Computed values

r2SCAN gives RhPdAl4 (C2/m) an interband ε2 (0.5 eV) of 12, an interband ε2 (0.75 eV) of 10, an interband ε2 (1 eV) of 19, an interband ε2 (1.25 eV) of 21, an interband ε2 (1.5 eV) of 19 and an interband ε2 (2 eV) of 21.
HSE12s predicts that LiScAgAl (F-43m) has a computed band gap of 0.00 eV.
r²SCAN+U predicts that In3CrO6 (R-3) has a vibrational free energy (50 K) of 65 meV/atom, a vibrational free energy (100 K) of 64 meV/atom, a vibrational free energy (200 K) of 55 meV/atom, a vibrational free energy (298 K) of 40 meV/atom, a vibrational free energy (600 K) of -45 meV/atom and a vibrational free energy (1000 K) of -213 meV/atom.
r2SCAN gives ScTi2TaC4 (I4/mmm) a mean Bader charge (Sc) of 1.69 e, a mean Bader charge (Ti) of 1.80 e, a mean Bader charge (Ta) of 2.10 e and a mean Bader charge (C) of -1.85 e.
r2SCAN gives K4Mg3H10 (I4/mmm) a bulk modulus of 30 GPa.
HSE06 + spin-orbit coupling gives n-type carriers in Ag2CdSiSe2S2 (C2) a Seebeck coefficient at 900 K (doping 1e+18 per cm³) of -426 μV/K, a Seebeck coefficient at 900 K (doping 1e+19 per cm³) of -235 μV/K and a Seebeck coefficient at 900 K (doping 1e+20 per cm³) of -86 μV/K.
r2SCAN predicts that MoCr3N (Pm-3m) has a plasma frequency of 2.46 eV, a rms Fermi velocity of 2.49 ×10⁵ m/s and a resistivity times mean free path of 21.9 ×10⁻¹⁶ Ω m².
HSE06+BSE gives RbKF2 (Fm-3m) a binding energy of the lowest direct exciton of 1.376 eV, an energy of the lowest bright exciton of 6.946 eV and a refractive index at 589 nm with excitons of 1.558.
r²SCAN+U predicts that orthorhombic perovskite scandium chromite has a vibrational free energy (50 K) of 73 meV/atom, a vibrational free energy (100 K) of 73 meV/atom, a vibrational free energy (200 K) of 67 meV/atom, a vibrational free energy (298 K) of 54 meV/atom, a vibrational free energy (600 K) of -19 meV/atom and a vibrational free energy (1000 K) of -172 meV/atom.
r2SCAN predicts that La3(BO3)S3 (P-1) has a field gradient Vzz (B) of 2.68 ×10²¹ V/m², a field gradient's asymmetry (B) of 0.02, a quadrupole coupling size (B) of 2.63 MHz and a highest NQR line (B) of 1.31 MHz.
r2SCAN predicts that Sr2CaPt4Ge3 (P-4m2) has an electrons per atom (filled shells, Pt 5d) of 9.2, a band centre from the Fermi level (filled shells, Pt 5d) of -3.46 eV, an electrons per atom (filled shells, Ge 4s) of 1.6, a band centre from the Fermi level (filled shells, Ge 4s) of -8.97 eV, an electrons per atom (filled shells, Ge 4p) of 3.2 and a band centre from the Fermi level (filled shells, Ge 4p) of -3.38 eV.
r2SCAN gives MgGeO3 (P21/c) a net moment of 0.00 μB per atom.
r²SCAN+rVV10 with HSE06 band edges predicts that a Sb_Sn center in AgCuCdSnSe4 (I-4) has a transition level above valence band (+1/0) of 0.45 eV and a transition level below conduction band (+1/0) of 0.16 eV.
r²SCAN+rVV10 predicts that P4_2/nmc HgI2(001) deposited on Pnma CaSc2O4(001) has a work of separation of 0.350 J/m², a shortest distance across of 2.59 Å and an interface dipole of 0.0571 eV.
r2SCAN predicts that Zr6PdSe2 (P-62m) (external pressure of 10 GPa) has a lattice constant a of 7.359 Å, a lattice constant c of 3.608 Å, a density of 7.967 g/cm³, a mean distance to the nearest neighbour of 2.731 Å, a shortest distance from Pd to its first shell of neighbours of 2.619 Å and a longest distance from Pd to its first shell of neighbours of 2.619 Å.
r2SCAN predicts that LaBiRuAlO6 (R3) has a volume of 11.7 Å³ per atom.
PBEsol+DMFT predicts that Zr4TiAg (P4/mmm) has a largest lasting moment of a d shell in the paramagnet of 0.290 μB, a largest instantaneous moment of a d shell of 1.677 μB and a mass enhancement of the quasiparticles of 1.072.
r2SCAN predicts that Bi2CmO4At (P4/mmm) has an energy above hull of 0.0 meV/atom, a density of 9.94 g/cm³, a net moment of 0.00 μB per formula unit and a formation energy with spin-orbit coupling of -1.796 eV/atom.
r2SCAN predicts that La3MnN5 (I4/mcm) has a field gradient Vzz (Mn) of 1.02 ×10²¹ V/m², a field gradient's asymmetry (Mn) of 0.00, a quadrupole coupling size (Mn) of 8.14 MHz and a highest NQR line (Mn) of 2.44 MHz.
r²SCAN+rVV10 gives Rb3NdTb2S6 (C2/m) (remark: 4f levels left out) an energy above hull of 3 meV/atom and a density of 4.54 g/cm³.
DD-RSH-CAM gives a Vac_O center in sanbornite (barium disilicate) (Wyckoff position 8d at (0.09, 0.04, 0.76)) (remark: further charges may be stable) a transition level above valence band (+2/0) of 5.35 eV and a transition level below conduction band (+2/0) of 3.79 eV.
r2SCAN gives ThNi2H6(11-20) surface (P6/mmm) (without spin polarization) a work function of 4.02 eV.
the study of adsorption in HSE06 (starting from r²SCAN's structures) predicts that the (112) surface of ZrCu6Si2 (P4/mmm) has an adsorption energy of H by HSE06 of -0.394 eV.
r2SCAN predicts that the (010) surface of Y4Ni6Al23 (C2/m) (ending in Y4Ni6Al23 over Y4Ni6Al23) has a tensile surface stress averaged over directions of 2.1 N/m.